First-principles data

Compound  Space group  System  Functional  Remark  Result
Cd5SeTe4  Imm2, orthorhombic  -  r2SCAN meta-GGA  -  electron effective mass m* 0.09 mₑ
Ti-Au-Zn compound TiAu4Zn  C2/m, monoclinic  -  r2SCAN meta-GGA  -  Zn quadrupolar coupling constant CQ (absolute value) 5.98 MHz; highest nuclear quadrupole resonance frequency of zinc 1.78 MHz
Sc-Au-Ga compound Sc2AuGa  P4/mmm, tetragonal  -  r2SCAN meta-GGA  -  unscreened Drude ħω_p 4.24 eV; minimum principal-axis bare plasma energy ħω_p,min 4.15 eV; lowest plasmon excitation energy 12.91 eV; −ε1/ε2 at 633 nm 0.15; percentage of solar radiation absorbed by an opaque slab 44 %; fraction of daylight transmitted by a 10-nm-thick film 30 %
B8 MgTe  -  -  DFT-LDA  -  lowest zone-center optical phonon frequency (negative if imaginary) 95.80 1/cm; mean high-frequency relative permittivity 9.111; isotropically averaged refractive index n(λ → ∞) 3.018; ne − no 0.036
potassium strontium cadmium antimonide (K2SrCdSb2)  Pmc2_1, orthorhombic  electrons  r2SCAN with spin–orbit coupling  The undoped crystal's own electrons and holes change the coefficient by 10 μV/K or more up to 10¹⁸ per cm³ at 900 K, and the second set's often at heavier doping and lower temperature too. Those values hang on the gap, and on giving electrons and holes the same relaxation time. r2SCAN usually makes a gap too narrow. HSE06 gives these bands a gap of 0.73 eV  thermoelectric power at room temperature and a carrier density of 1e+18 cm⁻³ -252 μV/K; thermoelectric power at room temperature and a carrier density of 1e+19 cm⁻³ -98 μV/K; thermoelectric power at room temperature and a carrier density of 1e+20 cm⁻³ -35 μV/K
ZrNbMo2S8  P-6m2  -  rev-vdW-DF2  -  atomic volume 19 Å3/atom
Pb3HgSTe3  Pm  -  DFT (PBEsol)  doubtful  mean high-frequency relative permittivity 14.31; isotropically averaged refractive index n(λ → ∞) 3.782
a-Sn23.1Ga9.7Zn3.2O64  -  -  r2SCAN+rVV10  a learned potential made the glass; this method failed its lab check; its conductivities tend to be low  harmonic Allen-Feldman heat conductivity at room temperature 0.837 W/(m K); Dth at room temperature 0.333 mm²/s
C13H14N2O4  P21  -  HSE06 hybrid DFT  -  theoretical band-gap energy 4.3 eV
Hf6Sb2As (10-10)  P-62m, hexagonal  thickness t = 19.4 Å  vdW-DF  doubtful: it includes the strain energy of another functional's geometry  surface energy σ 1.2 J m-2
amorphous antimony-tellurium (23 at.% Sb and 77 at.% Te)  -  -  r2SCAN+rVV10  a learned potential made the glass  constant-volume specific heat (harmonic approximation, 500 K) 0.196 J/(g K); constant-volume specific heat (harmonic approximation, 600 K) 0.197 J/(g K)
calcium europium gold germanide (CaEuAu2Ge2)  Imm2, orthorhombic  -  r2SCAN meta-GGA  -  electric field gradient Vzz at Ca 0.95 ×10²¹ V/m²; electric field gradient asymmetry η at the calcium nucleus 0.81; Ca quadrupolar coupling constant CQ (absolute value) 0.941 MHz; highest nuclear quadrupole resonance frequency of calcium 0.188 MHz; electric field gradient Vzz at Eu 2.84 ×10²¹ V/m²
Mg-Pd-Ga compound Mg4Pd7Ga6  Im-3m, cubic  -  r2SCAN meta-GGA  -  wavelength at the reflectance minimum 400 nm; minimum reflectance of the dip 53 %
LaIn3  P63/mmc  -  r2SCAN meta-GGA  -  atomic volume 27 Å3/atom
ZrSiO4  I41/amd  N on O's site next to P on Si's site  PBE0  N_O–P_Si(+6) may not be converged; N_O–P_Si(+5) may not be converged; the host may rearrange around N_O–P_Si(+5)  (+6/+5) CTL above the VBM 0.80 eV
Sr-Ca-Pt compound Sr2CaPt  Pnma, orthorhombic  -  r2SCAN meta-GGA  -  mean net atomic charge of Sr from Bader analysis 1.08 e; mean net atomic charge of Ca from Bader analysis 0.68 e; mean net atomic charge of Pt from Bader analysis -2.84 e
Mo-Rh-Ir compound Mo2RhIr  Pmmm, orthorhombic  -  DFT-LDA  -  formation energy -0.3 eV atom⁻¹
KCu(HSeO3)2Br  P2/c  -  r2SCAN meta-GGA  -  atomic volume 15 Å3/atom
calcium magnesium copper arsenide (Ca2MgCu3As4)  P-4m2, tetragonal  -  r2SCAN meta-GGA  -  CIELAB lightness L* 68; colour parameter a* -6; colour coordinate b* -4; chroma in the CIE L*a*b* colour space 7
Ni-Ru-Ga compound NiRuGa2  Fm-3m, cubic  -  r2SCAN meta-GGA  -  CIELAB lightness L* 76; colour parameter a* -1; colour coordinate b* 8; chroma in the CIE L*a*b* colour space 8
barium plutonium selenide (BaPu2Se4)  Cmcm, orthorhombic  -  r2SCAN+rVV10 shifted to the HSE06 gap  -  refractive index in the long-wavelength limit 2.57; high-frequency dielectric constant ε∞ 6.58; real refractive index (589 nm) 2.94; long-wavelength birefringence 0.132; optical anisotropy Δn (589 nm) 0.438; absorption threshold for vertical transitions at α = 1 μm⁻¹ 1.76 eV
MgPb2SnTe3S  Pm, monoclinic  -  r2SCAN meta-GGA  -  theoretical band-gap energy 0.7 eV
iron germanide (Fe2Ge)  Pnma, orthorhombic  -  HSE06 hybrid DFT  -  theoretical band-gap energy 0.0 eV
Ba-Cu-Ga compound BaCu2Ga  R-3m, rhombohedral  (10-17) facet  DFT (PBEsol)  -  workfunction 2.8 eV
sodium manganese chromium sulfide (Na3Mn2CrS6)  C2/m, monoclinic  -  r2SCAN meta-GGA  -  atomic volume 18 Å3/atom
thallium tin oxide (Tl2SnO3)  Pnma, orthorhombic  electrons  r2SCAN with spin–orbit coupling  -  maximum S²σ/τ at room temperature for abs(S) ≥ 100 μV/K 19 ×10¹⁰ W/(m K² s)
Ca-La-Mg compound CaLa3Mg4  Pmmm, orthorhombic  -  r2SCAN meta-GGA  -  mean Ca Bader volume 18.1 Å^3; mean La Bader volume 33.4 Å^3; mean Mg Bader volume 33.6 Å^3
Co-Cu compound Co3Cu  R-3m, rhombohedral  (11-20) facet, thickness t = 4.9 Å  r2SCAN meta-GGA  doubtful  spin polarization ratio near the Fermi energy -49.85 %
AgCu2SbSe4  I-42m, tetragonal  electrons  r2SCAN with spin–orbit coupling  The undoped crystal's own electrons and holes change the coefficient by 10 μV/K or more up to 10²⁰ per cm³ at 300 K, up to 10²⁰ at 600 K and up to 10²¹ at 900 K, and the second set's often at heavier doping and lower temperature too. Those values, of which some even have their sign reversed, hang on the overlap, and on giving electrons and holes the same relaxation time. r2SCAN can close a real gap  thermoelectric power at 900 K and a carrier density of 1e+18 cm⁻³ 29 μV/K; thermoelectric power at 900 K and a carrier density of 1e+19 cm⁻³ 26 μV/K; thermoelectric power at 900 K and a carrier density of 1e+20 cm⁻³ -9 μV/K; thermoelectric power at 900 K and a carrier density of 1e+21 cm⁻³ -81 μV/K
Nb-Ir-Cu compound Nb2Ir9Cu  P4/mmm, tetragonal  -  r2SCAN meta-GGA  -  imaginary part of the interband dielectric function at 0.5 eV 101; imaginary part of the interband dielectric function at 0.75 eV 57; imaginary part of the interband dielectric function at 1 eV 47; imaginary part of the interband dielectric function at 1.25 eV 51; imaginary part of the interband dielectric function at 1.5 eV 42; imaginary part of the interband dielectric function at 2 eV 36
C12H22O6Zn  P-1, triclinic  -  r2SCAN+rVV10  -  Zn 3d electron count per atom (filled states) 10; barycentre of the filled part of the Zn 3d band referenced to the valence band edge Ev -3.96 eV; H 1s electron count per atom (filled states) 0.6; barycentre of the filled part of the H 1s band referenced to the valence band edge Ev -5.21 eV; C 2p electron count per atom (filled states) 2.8; barycentre of the filled part of the C 2p band referenced to the valence band edge Ev -4.99 eV
NaBa3SbO6  R-3c, rhombohedral  -  r2SCAN meta-GGA  -  nearest-neighbour Sb–O distance 2.02 Å; nearest-neighbour Na–O distance 2.44 Å; nearest-neighbour Ba–O distance 2.68 Å